First-principles data

YMgCBr (P3̄m1) by HSE06+D3 → average volume per atom 18.9 Å³/atom
TlNbOBr₄ (C2) by vdW-DF3-opt2 → magnetic moment 0.00 Bohr magnetons per atom
rubidium bismuth copper fluoride (RbBiCu₂F₈) (I422) by r²SCAN → largest atomic magnetic moment 0.75 μ_B, magnetization 0.00 T, magnetic energy difference ΔE = E_other − E_FM (lowest-energy other order) -3 meV per magnetic atom
indium gallium aluminum nitride (InGa₂Al₃N₆) (Pm), neutral antisite N on the Al sublattice (N_Al) (site 3 of 3), 24-site supercell by r²SCAN → theoretical widest gap in the density of states around E_F 1.159 eV, theoretical electronic gap between occupied and empty levels 1.159 eV